Computed values

Compound & Space group & Case & Method & Result \\
\hline
As2Cu9S12Sb & I-42m, tetragonal & T/K = 300 & DFT (r2SCAN) & phonon thermal conductivity in the a direction inside one 100 nm grain 2.9 W/m-K; single-grain lattice thermal conductivity κl (b axis, 100 nm grain) 2.9 W/m-K; lattice contribution to the thermal conductivity along c within one grain of size 100 nm 2.1 W/m-K \\
BaMgO7Te2 & Ama2, orthorhombic & T/K = 300 & DFT (r2SCAN) & phonon thermal conductivity in the a direction inside one 100 nm grain 4.6 W/m-K; single-grain lattice thermal conductivity κl (b axis, 100 nm grain) 1.1 W/m-K; lattice contribution to the thermal conductivity along c within one grain of size 100 nm 3.0 W/m-K \\
F6LiRu & R-3, rhombohedral & T/K = 300 & DFT (r2SCAN) & phonon thermal conductivity in the a direction inside one 100 nm grain 1.5 W/m-K; single-grain lattice thermal conductivity κl (b axis, 100 nm grain) 1.5 W/m-K; lattice contribution to the thermal conductivity along c within one grain of size 100 nm 1.6 W/m-K \\
CsDyS2 & R-3m, rhombohedral & T/K = 300 & r²SCAN+rVV10 & phonon thermal conductivity in the a direction inside one 100 nm grain 3.4 W/m-K; single-grain lattice thermal conductivity κl (b axis, 100 nm grain) 3.4 W/m-K; lattice contribution to the thermal conductivity along c within one grain of size 100 nm 1.8 W/m-K \\
O6TaTiV2 & P1, triclinic & T/K = 600 & r²SCAN+U & phonon thermal conductivity in the a direction inside one 100 nm grain 3.6 W/m-K; single-grain lattice thermal conductivity κl (b axis, 100 nm grain) 3.8 W/m-K; lattice contribution to the thermal conductivity along c within one grain of size 100 nm 4.0 W/m-K \\
SrNi2Fe(PO4)3 & Imma & at 600 K & r²SCAN+U & phonon thermal conductivity in the a direction inside one 100 nm grain 2.0 W/m-K; single-grain lattice thermal conductivity κl (b axis, 100 nm grain) 2.0 W/m-K; lattice contribution to the thermal conductivity along c within one grain of size 100 nm 2.5 W/m-K \\
CuNd2O14S2Te2 & P-1, triclinic & T/K = 600 & DFT (r2SCAN) & lattice contribution to the thermal conductivity along c within one grain of size 100 nm 0.91 W/m-K \\
Cu2FeSiSe4 & I-42m & at 600 K & DFT (r2SCAN) & phonon thermal conductivity in the a direction inside one 100 nm grain 1.7 W/m-K; single-grain lattice thermal conductivity κl (b axis, 100 nm grain) 1.7 W/m-K; lattice contribution to the thermal conductivity along c within one grain of size 100 nm 1.4 W/m-K \\